Q: What does r²SCAN give for Sr2Ru2Si2C [C2/m]?
A: The C46 is 2.3 GPa.

Task: estimate the r²SCAN result for CoZn3 [I4/mmm].
Answer: C11 171 GPa, C12 86.0 GPa, C13 115 GPa, C33 171 GPa, C44 94.4 GPa and C66 73.2 GPa

Q: What does r2SCAN+U give for the silver cobalt fluoride Ag4CoF7 [#2]?
A: The C44 is 6.4 GPa, the C55 is 9.6 GPa, the C66 is 11.5 GPa, the C14 is -1.2 GPa, the C15 is 11.2 GPa and the C16 is -0.7 GPa.

Q: What does r2SCAN+rVV10 give for VS2 [R3m]?
A: The C11 is 184 GPa, the C12 is 54.9 GPa, the C44 is 12.5 GPa and the C14 is 2.7 GPa.

Task: estimate the r²SCAN result for Pd4AuIn [C2/m].
Answer: C46 -5.1 GPa

Task: estimate the r²SCAN result for the strontium calcium palladium antimonide Sr2CaPd4Sb3 [#115].
Answer: C11 111 GPa, C12 39.8 GPa, C13 62.5 GPa, C33 98.1 GPa, C44 13.1 GPa and C66 28.0 GPa

Q: What does r2SCAN+rVV10 give for the lanthanum sulfide La5S6 [#12]?
A: The C44 is 51.2 GPa, the C55 is 51.1 GPa, the C66 is 35.6 GPa, the C15 is -21.1 GPa, the C25 is 21.1 GPa and the C35 is -0.1 GPa.

Task: estimate the r2SCAN+rVV10 result for Ba2BiCa2OSb [#107].
Answer: C11 83.8 GPa, C12 34.2 GPa, C13 20.7 GPa, C33 76.9 GPa, C44 20.6 GPa and C66 54.7 GPa

Task: estimate the r2SCAN+rVV10 result for the rubidium copper gold sulfide RbCuAu2S2 [#12].
Answer: C46 3.9 GPa

Q: What does r²SCAN give for GaAlN2 [I-42d]?
A: The C11 is 296 GPa, the C12 is 157 GPa, the C13 is 157 GPa, the C33 is 297 GPa, the C44 is 177 GPa and the C66 is 176 GPa.

Q: What does r²SCAN give for Ru2NbGe [I4/mmm]?
A: The C11 is 327 GPa, the C12 is 234 GPa, the C13 is 198 GPa, the C33 is 341 GPa, the C44 is 82.4 GPa and the C66 is 159 GPa.

Task: estimate the r²SCAN result for Ba2Pd6GaB [R-3m].
Answer: C11 129 GPa, C12 70.9 GPa, C13 77.6 GPa, C33 133 GPa, C44 27.0 GPa and C14 -9.6 GPa

Task: estimate the r²SCAN result for TiCoRhSn [F-43m].
Answer: C11 237 GPa, C12 153 GPa and C44 103 GPa

Task: estimate the r2SCAN+U result for HO6Ti2V [#14].
Answer: C46 5.9 GPa

Task: estimate the r²SCAN result for As4Hf2Ni2Pd2Ti [#6].
Answer: C46 0.1 GPa

Q: What does r2SCAN+rVV10 give for AsBaBiCdSr [#36]?
A: The C44 is 13.7 GPa, the C55 is 27.6 GPa and the C66 is 32.7 GPa.